DFT results

Ca3Au7Si4 (space group Imm2, no. 44) by r²SCAN -> DOS at EF with SOC 0.31 per eV per atom
La2AlSn (space group Amm2, no. 38) by r²SCAN -> DOS at EF with SOC 0.49 per eV per atom
Cu7Sn (space group Fm-3m) by r²SCAN -> DOS at EF with SOC 0.24 per eV per atom
HoIr (space group Pm-3m) by r²SCAN (remark: 4f levels left out) -> DOS at EF with SOC 0.30 per eV per atom
Hf3Cu4Ga2 (space group C2/m, no. 12) by r²SCAN -> DOS at EF with SOC 0.52 per eV per atom
Mg2IrCu (space group Fm-3m, no. 225) by r²SCAN -> DOS at EF with SOC 0.34 per eV per atom, atomization energy per atom with SOC 3.66 eV per atom
HfTa6Sn6 (space group P6/mmm, no. 191) by r²SCAN -> DOS at EF with SOC 0.29 per eV per atom
Y8RhPt5 (space group I-4, no. 82) by r²SCAN -> DOS at EF with SOC 0.47 per eV per atom, atomization energy per atom with SOC 5.62 eV per atom